First-principles data

Compound & Symmetry & Functional & Result \\
\hline
W3MoCo2 & Fmm2 & r2SCAN meta-GGA & cell volume 334.0 Å³; number of formula units Z 4 \\
Sc-Co-Sn compound ScCoSn & Pnma, no. 62 & r2SCAN meta-GGA & cell volume V 222.5 Å³; number of formula units Z 4 \\
La-Au compound La2Au & Fm-3m, no. 225 & r2SCAN+SOC & cell volume 397.6 Å³; number of formula units Z 4; volume per atom 33.14 Å³ \\
potassium lanthanum vanadium oxide KLaVO4 & P4/nmm, no. 129 & r2SCAN+rVV10 & cell volume V (Z = 2) 191.2 Å³; volume per atom 13.66 Å³ \\